Calculated properties

r2SCAN+rVV10 gives KLiPaTe₃ (#63) a largest magnetic moment from the spin density integrated over an atomic sphere of 1.07 μ_B and an energy difference E_non-AM − E_AM between the most stable non-altermagnetic and altermagnetic orders of -3.2 meV per magnetic atom.
r²SCAN predicts that Sc₂CuAl (#123) has a Re ε_r at 633 nm wavelength of -1.0 and an imaginary part of the dielectric constant at a wavelength of 633 nm of 21.
r2SCAN+U gives LaCu₃AlTc₃O₁₂ (#148) a mean atomic volume of 10.4 Å^3/atom.
r2SCAN+rVV10 gives V2O5 (C2/m) a hole mass 14° off the ab-plane normal of 0.96 m₀, a hole effective mass at 14 degrees from the crystallographic a direction of 7.6 m₀ and a b-axis hole mass m_h,b of 34 m₀.
r2SCAN+rVV10 with HSE06 band edges gives bcc W(100) on top of wolframite InNbO₄(010) (remark: this method failed a lab check: a barrier's change between two metals on one substrate) a φ_Bn of 0.58 eV and a φ_Bp of 4.29 eV.
SevenNet-0 (machine-learned potential) gives RuCo₂Pt₅Ni₂ (#10) a lowest ω_opt(Γ) (< 0 if imaginary) of 25.49 1/cm.
r²SCAN gives MgZn4S4Te (R3m) a formation enthalpy of -0.99 eV atom⁻¹.
r²SCAN predicts that the (101) surface of Mg4NiPt3 (I4/mmm) (ending in half a plane of Ni over Mg) has a vacuum work function of 4.03 eV.
r²SCAN gives Ba₂SmMgN₃ (#156) (remark: 4f levels left out) a calculated VBM–CBM gap of 0.00 eV.
r2SCAN+rVV10 predicts that C28H26Cl6N4Pt (P-1) has an E_hull of 183 meV atom⁻¹, an E_coh per atom of 4.93 eV atom⁻¹, a theoretical density of 1.92 g/cc and an E_form (SOC) of -0.162 eV atom⁻¹.
r²SCAN gives LaCu₈Al₄ (#139) a La 5d orbital occupancy per atom of 2.6, an occupied La 5d band center relative to the Fermi level of -2.39 eV, a La 4f orbital occupancy per atom of 0.2, an occupied La 4f band center relative to the Fermi level of -2.32 eV, a Cu 3d orbital occupancy per atom of 9.7 and an occupied Cu 3d band center relative to the Fermi level of -3.25 eV.
HSE06 with spin–orbit coupling gives holes in AgInTeSe (#9) a thermopower at 300 K for a doping level of 1e+18 cm⁻³ of 400 μV/K, a thermopower at 300 K for a doping level of 1e+19 cm⁻³ of 226 μV/K, a thermopower at 300 K for a doping level of 1e+20 cm⁻³ of 110 μV/K and a thermopower at 300 K for a doping level of 1e+21 cm⁻³ of 40 μV/K.
r2SCAN+rVV10 gives NaTlThCl₆ (#163) a Bader partial charge averaged over Na sites of 0.88 e, a Bader partial charge averaged over Tl sites of 0.80 e, a Bader partial charge averaged over Th sites of 2.62 e and a Bader partial charge averaged over Cl sites of -0.72 e.
r²SCAN gives Zn₂HgSe₂Te (#8) ([100]–[010] shear strain: +0.75%) a lowest ω_opt(Γ) (< 0 if imaginary) of 21.38 1/cm.
r²SCAN predicts that half-Heusler HfIrAs (F-43m) has a Re ε_r at 633 nm wavelength of 19 and an imaginary part of the dielectric constant at a wavelength of 633 nm of 5.3.
r2SCAN+rVV10 predicts that Mg₃CrN₄ (#215) has a mean atomic volume of 11.9 Å^3/atom.
r2SCAN+rVV10 gives telluronevskite (Bi3TeSe2) (P-3m1) a bulk modulus B of 34 GPa.
HSEsol predicts that ordered Mg₀.₅Cd₀.₅Se (#123) has a lowest ω_opt(Γ) (< 0 if imaginary) of 53.38 1/cm.
r2SCAN+U gives tavorite-type LiFe(SO₄)F a V_zz(Li) of -0.133 ×10²¹ V/m², an EFG asymmetry (Li) of 0.49, a Li quadrupolar coupling constant C_Q (absolute value) of 0.128 MHz, a highest-frequency Li NQR line of 0.067 MHz, a V_zz(S) of -1.18 ×10²¹ V/m² and an EFG asymmetry (S) of 0.16.
r2SCAN with HSE06 band edges gives a Sᵢ center in Mg₂HgS₃ (#43) (at the chemical potential limit most favorable to the defect) (remark: further charges may be stable) a formation energy in the +2 charge state with the Fermi level at the valence band maximum of -0.32 eV, a formation energy in the +1 charge state with the Fermi level at the valence band maximum of 0.56 eV, a formation energy in the 0 charge state with the Fermi level at the valence band maximum of 1.28 eV and a formation energy in the -2 charge state with the Fermi level at the valence band maximum of 6.93 eV.
r2SCAN+rVV10 shifted to the HSE06 gap gives CdGa₂TeSe₃ (#1) a static refractive index n(0) of 2.67, an ε_∞ of 7.12, a real part of the complex refractive index at 589 nm of 2.96, a double refraction at long wavelengths of 0.035, a Δn(589 nm) of 0.092 and a direct-transition absorption onset at α = 1 × 10⁴ cm⁻¹ of 2.31 eV.
GGA-PBEsol gives Na₂SnGeCl₆ (#146) a lowest ω_opt(Γ) (< 0 if imaginary) of 46.92 1/cm, a direction-averaged optical dielectric constant of 3.605, a n_∞ (orientational average) of 1.899 and an extraordinary minus ordinary refractive index of -0.001.
r²SCAN gives the (10-11) surface of Y2NS (R-3m) (ending in half a plane of Y over N) a vacuum work function of 2.61 eV.
r²SCAN gives amorphous Zr54Cu46 (remark: a learned potential made the glass) a density (d) of 7.296 g/cc and a formation energy relative to the pure elements of -0.038 eV atom⁻¹.